DFT results

Q: What does r2SCAN+D3(BJ) give for HfSeTe (P3m1)?
A: The unit cell volume is 84.12 Å³, the number of atoms in the cell is 3 and the volume per atom is 28.04 Å³.

Task: estimate the PBEsol result for rhombohedral Cd5S3SeTe (R3m, no. 160).
Answer: unit cell volume (hexagonal axes) 813.0 Å³ and number of formula units Z 3

Q: What does PBE give for tetragonal TaVO5 (I4mm, no. 107)?
A: The unit cell volume is 243.2 Å³ and the number of atoms in the cell is 14.

Q: What does SevenNet-0 (machine-learned potential) give for LiAcPH (P4/nmm)?
A: The unit cell volume is 144.6 Å³, the number of formula units Z is 2 and the volume per atom is 18.07 Å³.

Task: estimate the WC result for cubic PtAgZn2 (Fm-3m, no. 225).
Answer: unit cell volume (Z = 4) 233.5 Å³ and volume per atom 14.59 Å³

Q: What does r2SCAN give for defect pyrochlore CsW2O6?
A: The unit cell volume (Z = 8) is 1103 Å³ and the volume per atom is 15.32 Å³.

Q: What does HSE06 give for tetragonal Li2MgGeSe4 (I-4, no. 82)?
A: The unit cell volume (Z = 2) is 389.9 Å³.

Task: estimate the r2SCAN result for hexagonal Mn2Sn3O8 (P6_3mc, no. 186).
Answer: unit cell volume 331.0 Å³ and number of atoms in the cell 26

Q: What does r2SCAN+SOC give for half-Heusler HfRhAs?
A: The unit cell volume (Z = 4) is 220.7 Å³ and the volume per atom is 18.39 Å³.

Task: estimate the optB88-vdW result for cubic barium titanium oxide (Pm-3m, no. 221).
Answer: unit cell volume (Z = 1) 64.74 Å³ and volume per atom 12.95 Å³

Q: What does PBEsol give for monoclinic BaSrCa2Zn4Sn4 (C2/m, no. 12)?
A: The unit cell volume is 618.2 Å³ and the number of formula units Z is 2.

Task: estimate the r2SCAN result for Y9Zr10N20 (R-3m).
Answer: unit cell volume (hexagonal axes, Z = 3) 1544 Å³

Q: What does LDA give for tetragonal HfTiO4 (hafnium titanate) (P-4m2, no. 115)?
A: The unit cell volume is 59.91 Å³ and the number of atoms in the cell is 6.

Task: estimate the r2SCAN result for orthorhombic Ti3Pt3Al2 (Cmcm, no. 63).
Answer: unit cell volume 519.4 Å³ and number of formula units Z 4

Q: What does r2SCAN+U give for cubic Ba2FeUO6 (Fm-3m, no. 225)?
A: The unit cell volume is 588.8 Å³ and the number of atoms in the cell is 40.

Task: estimate the MACE-MPA-0+D3(BJ) (machine-learned potential) result for trigonal SrSnTeO6 (P312, no. 149).
Answer: unit cell volume (9 atoms) 134.0 Å³ and volume per atom 14.89 Å³

Q: What does MACE-MPA-0 (machine-learned potential) give for rock salt vanadium monocarbide (Fm-3m, no. 225)?
A: The unit cell volume (Z = 4) is 71.87 Å³ and the volume per atom is 8.984 Å³.

Q: What does HSE06 give for InGaTe3 (Cc)?
A: The unit cell volume (Z = 4) is 692.1 Å³.

Q: What does PBEsol give for orthorhombic Ba3Y (Pmm2, no. 25)?
A: The unit cell volume (Z = 1) is 186.8 Å³ and the volume per atom is 46.71 Å³.

Task: estimate the r2SCAN0 result for hexagonal MgCO3 (magnesium carbonate) (P6_322, no. 182).
Answer: unit cell volume (Z = 2) 93.90 Å³ and volume per atom 9.390 Å³

Task: estimate the r2SCAN result for orthorhombic Mg3Au2Zn (Cmmm, no. 65).
Answer: unit cell volume 209.2 Å³, number of formula units Z 2 and volume per atom 17.43 Å³

Task: estimate the PBEsol result for hexagonal Li2AgP (P6_3/mmc, no. 194).
Answer: unit cell volume 123.4 Å³ and number of atoms in the cell 8

Task: estimate the MACE-MPA-0 (machine-learned potential) result for rhombohedral SrMgIrGa (R3m, no. 160).
Answer: unit cell volume (hexagonal axes, 12 atoms) 287.3 Å³ and volume per atom 23.95 Å³

Task: estimate the PBEsol result for rock salt scandium mononitride (Fm-3m, no. 225).
Answer: unit cell volume 89.08 Å³ and number of formula units Z 4